Computed values

PET-OMat-S (machine-learned potential) gives ordered In0.125Ga0.5Al0.375N (R3m) a V/N of 12 Å³/atom.

GGA-PBEsol gives Hf4PtZn (Cmmm) a V/N of 19 Å³/atom.

r2SCAN+rVV10 predicts that R-3m Al4C3(0001) with a P6_3/mmc Hf(0001) overlayer has a shortest nearest-neighbour distance across the interface of 2.41 Å and an interface dipole barrier of 0.801 eV.

r²SCAN gives Ti3Ru2Ir (I4/mmm) (I4/mmm order with 67% unlike pairs) a ΔH_f of -0.9 eV per atom.

MACE-MPA-0 (machine-learned potential) predicts that Ba3In4O9 (R-3) has a bulk modulus B_0 of 103 GPa.

r2SCAN+SOC gives Sc3FeZn2 (P4/mmm) a spin magnetisation of 0.08 T.

r2SCAN+U shifted to the HSE06 gap gives Fr2TlCeF6 (Fm-3m) a zero-frequency electronic refractive index of 1.59, an ε_∞ of 2.51, a refractive index n (λ = 589 nm) of 1.60, a V_d of 52, a direct optical absorption onset E_onset at 1 μm⁻¹ of 5.42 eV and a computed energy difference ΔE (absorption onset minus band gap) of 1.66 eV.

r2SCAN shifted to the HSE06 gap gives CsTlMo2O8 (P-3m1) a zero-frequency electronic refractive index of 1.81, an ε_∞ of 3.29, a refractive index n (λ = 589 nm) of 1.85, a Δn (long-wavelength limit) of 0.022, a birefringence at a wavelength of 589 nm of 0.022 and a V_d of 28.

r²SCAN predicts that ZnPtF6 (R-3) has a magnetization M of 0.0 μB per atom.

r²SCAN gives the (111) surface of FeAl3 (P42/mnm) (ending in Al over 2 Al) a work function Φ of 4.5 eV.

r²SCAN gives Nb2H (C2/m) a density of states N(E) averaged over approximately E_F ± 0.2 eV of 0.554 states/eV per atom, a mean Fermi velocity ⟨v_F⟩ of 5.157 10⁵ m/s, a Drude ħω_p (rms average over x, y and z) of 6.386 eV and a (ρλ)_avg over directions of 8.182 10⁻¹⁶ Ω m².

PBEsol+DMFT at 600 K predicts that GaCr5Se8 (F-43m) (double counting: following, bands: pbesol, kelvin: 600) has a magnetic-ion share of the DMFT DOS at the gap edge where that share is smaller (0 if gapless or if a wide band sets the gap) of 35 %.

r²SCAN gives Pd5InP (P4/mmm) (remark: without LO-TO splitting) a maximum zone-center phonon frequency (no LO-TO splitting) of 321 cm^-1.

MS-B86bl gives Zr3Pt2 (P-3m1) a density of states N(E) averaged over approximately E_F ± 0.2 eV of 1.068 states/eV per atom.

r²SCAN predicts that Cs3CaF7 (Cm) has a magnetization M of 0.0 μB per atom.

GGA-PBEsol predicts that SrPbSb2O4Cl2 (Amm2) has a lowest Γ-point phonon frequency excluding acoustic modes (imaginary reported as negative) of 74.65 cm^-1, a relative permittivity ε_r (electronic contribution, averaged over directions) of 5.046 and an orientationally averaged refractive index in the long-wavelength limit of 2.246.